DFT results

Q: What does r2SCAN+D3(BJ) give for HfTiSe2S2 (P3m1)?
A: The unit cell volume (6 atoms) is 132.5 Å³ and the volume per atom is 22.09 Å³.

Q: What does DFT (LDA) give for Cr4AgHgSe8 (F-43m)?
A: The unit cell volume (Z = 4) is 1154 Å³.

Task: estimate the DFT (r2SCAN) result for KH4IF4 (Amm2).
Answer: unit cell volume 349.4 Å³ and number of atoms in the cell 20

Q: What does DFT (r2SCAN) give for TiGe2O6 (P-31m)?
A: The unit cell volume is 86.22 Å³ and the number of atoms in the cell is 9.

Q: What does DFT (PBE) give for NpPdSb (P63mc)?
A: The unit cell volume (6 atoms) is 139.6 Å³.

Task: estimate the RPBE result for CsKH2F4 (I422).
Answer: unit cell volume 305.1 Å³, number of formula units Z 2 and volume per atom 19.07 Å³

Task: estimate the DFT (LDA) result for Sc3Ag2Zn (P4/mmm).
Answer: unit cell volume (6 atoms) 109.2 Å³

Task: estimate the GFN1-xTB (tight binding) result for brookite TiO2 (Pbca).
Answer: unit cell volume 230.6 Å³ and number of atoms in the cell 24

Q: What does DFT (r2SCAN) give for KNaTa2O6 (Fm-3m)?
A: The unit cell volume (40 atoms) is 499.6 Å³.

Q: What does DFT (r2SCAN) give for Tl4GeO4 (P-421c)?
A: The unit cell volume (Z = 2) is 376.2 Å³.

Task: estimate the DFT (PBEsol) result for LiTcF6 (Fm-3m).
Answer: unit cell volume (Z = 4) 466.4 Å³ and volume per atom 14.58 Å³

Q: What does DFT (PBE) give for W2Ru3 (I4/mmm)?
A: The unit cell volume is 148.9 Å³ and the number of atoms in the cell is 10.